Calculated properties

With r²SCAN, we obtain for Pd3CuAl (#63) an atomic volume of 13.8 Å^3/atom. With r²SCAN, we obtain for ZnF2 (Pbcn) (at 300 K) a heat-carrier mean free path (median) of 15 nm, a median phonon group velocity (heat-carrying modes) of 2.5 km s⁻¹ and a κ-weighted median phonon relaxation time of 5.3 ps. With HSEsol, we obtain for NaSrInF6 (#149) (under 2.5 GPa pressure) a calculated minimum vertical band gap of 7.881 eV. With r²SCAN+rVV10, we obtain for KTlNpCl6 (#163) a modulus of the Np atomic spin moment with SO coupling of 2.72 μB and a net spin moment μ_S from a spin-orbit calculation of 2.87 μB per formula unit. With r²SCAN+rVV10, we obtain for Cu2SiTe2S (Imm2) a heat of formation of -0.17 eV per atom. With LDA, we obtain for SrZn2As2 (#164) a calculated minimum vertical band gap of 0.321 eV. Calculations on VCoNi6 (Amm2) with r²SCAN yield a total magnetic moment per atom of 0.40 μ_B/atom. With HSE, we obtain for the vacancy–H complex (V_O–H_i) in rutile titanium dioxide (#136) (remark: sensitive to the host's soft mode; v_O–H_i(+3) may not be converged; shallow levels aren't counted) a highest charge state in which the defect is stable of 3 e.